{"formula": "Hg3Se2Te", "sg": "C222, #21", "xc": "r2SCAN", "unit cell volume [Å³]": 755.1, "number of formula units Z": 4}
{"formula": "Fe2Pd5Pt4", "sg": "P2/m", "xc": "r2SCAN", "unit cell volume [Å³]": 164.3, "number of formula units Z": 1}
{"formula": "Ga2CoZr", "sg": "Cmcm, #63", "xc": "r2SCAN", "unit cell volume [Å³]": 242.9, "number of formula units Z": 4}
{"formula": "Sn2Mn2Y", "sg": "I4/mmm, #139", "xc": "PET-OMat-S (machine-learned potential)", "remark": "not the ground state", "unit cell volume (10 atoms) [Å³]": 212.5}
{"formula": "In3CuAs2Se2", "sg": "P-4m2, #115", "xc": "PBE+D3(BJ)", "unit cell volume (8 atoms) [Å³]": 212.0, "volume per atom [Å³]": 26.50}
{"formula": "Ba2ZnReO6", "sg": "Fm-3m", "xc": "r2SCAN", "unit cell volume (40 atoms) [Å³]": 531.6}
{"formula": "TlRbGeCl5Br", "sg": "Imm2, #44", "xc": "PET-MAD-S 1.6 (machine-learned potential)", "unit cell volume [Å³]": 499.6, "number of atoms in the cell": 18}
{"formula": "SmPtP", "sg": "P-6m2", "xc": "r2SCAN", "unit cell volume [Å³]": 59.34, "number of atoms in the cell": 3, "volume per atom [Å³]": 19.78}
{"formula": "GaAuY", "sg": "C2/m, #12", "xc": "PBEsol", "unit cell volume [Å³]": 241.1, "number of formula units Z": 4}
{"formula": "BaAs2P", "sg": "C2/m", "xc": "r2SCAN", "unit cell volume [Å³]": 431.2, "number of atoms in the cell": 16}
{"formula": "Mg6SeSTe4", "sg": "C2/m, #12", "xc": "revPBE", "unit cell volume (Z = 2) [Å³]": 605.0}
{"formula": "Ga5P4Bi", "sg": "R3m", "xc": "LDA", "unit cell volume (hexagonal axes) [Å³]": 649.1, "number of atoms in the cell": 30}
{"formula": "CSe2", "sg": "Pbcn", "xc": "r²SCAN+rVV10", "unit cell volume [Å³]": 348.6, "number of atoms in the cell": 12, "volume per atom [Å³]": 29.05}
{"formula": "Bi2Pb2In", "sg": "I4/mmm, #139", "xc": "r2SCAN", "unit cell volume (Z = 2) [Å³]": 306.1}
{"formula": "LuLaMgO4", "sg": "I4mm, #107", "xc": "PBEsol", "unit cell volume (Z = 2) [Å³]": 173.6, "volume per atom [Å³]": 12.40}
{"formula": "AlPt3Ni12", "sg": "P4/mmm, #123", "xc": "r2SCAN", "unit cell volume [Å³]": 186.6, "number of atoms in the cell": 16, "volume per atom [Å³]": 11.66}
{"formula": "ordered SnS0.5Se0.5", "sg": "Amm2, #38", "xc": "rVV10", "unit cell volume (8 atoms) [Å³]": 214.6}
{"formula": "Nb2Sn3S2Se8", "sg": "P3m1", "xc": "r²SCAN+rVV10", "unit cell volume [Å³]": 361.7, "number of atoms in the cell": 15}
{"formula": "Ta2CaKO6", "sg": "Fm-3m, #225", "xc": "PBEsol", "unit cell volume (40 atoms) [Å³]": 507.1}
{"formula": "GaInAg2GeO6", "sg": "C2, #5", "xc": "PBEsol", "unit cell volume [Å³]": 298.8, "number of formula units Z": 2, "volume per atom [Å³]": 13.58}
{"formula": "ZnNi9Sb2", "sg": "P4/mmm, #123", "xc": "SevenNet-0 (machine-learned potential)", "unit cell volume (Z = 1) [Å³]": 148.5, "volume per atom [Å³]": 12.38}
{"formula": "PtNi3Si4", "sg": "P21/m", "xc": "PET-OMat-S (machine-learned potential)", "unit cell volume [Å³]": 207.4, "number of atoms in the cell": 16}
{"formula": "inverse perovskite AlSc3N", "xc": "MACE-MPA-0 (machine-learned potential)", "unit cell volume [Å³]": 85.66, "number of atoms in the cell": 5, "volume per atom [Å³]": 17.13}
{"formula": "ScSb3Se3Te3", "sg": "Cm, #8", "xc": "PBE+D3(BJ)", "unit cell volume [Å³]": 569.3, "number of atoms in the cell": 20}